CrCmO3 in Pnma, No. 62 by r²SCAN+U => energy above hull 0.0 meV/atom, density 10.05 g/cm³, net moment 0.00 μB per formula unit, formation energy with spin-orbit coupling -3.051 eV/atom
LiCuPu2O8 in Cmmm, No. 65 by r²SCAN+U => electrons per atom (filled shells, O 2p) 4.5, band centre from the Fermi level (filled shells, O 2p) -3.10 eV
HfVGa in Imma, No. 74 by r2SCAN => net moment 0.09 μB per atom
ZnSi in Pnma, No. 62, on the lattice of MgSi by HSE06 => calculated band gap 0.00 eV
Na2GeSe3 in P21/c by r²SCAN+rVV10 => elastic constant (C46) -1.0 GPa
RaIn4Se7 in Pmn21, temperature: 300 by r2SCAN => lattice thermal conductivity along c at 300 K by the Boltzmann equation in r2SCAN 0.43 W/(m K)
ThTiPt4Al2 in R-3m by r2SCAN => permittivity at 633 nm (ε1) -1.6, permittivity at 633 nm (ε2) 22
orthorhombic CsPbBr3(010) on a Si(100) substrate by r²SCAN+rVV10 => shortest distance across 2.30 Å, interface dipole 0.893 eV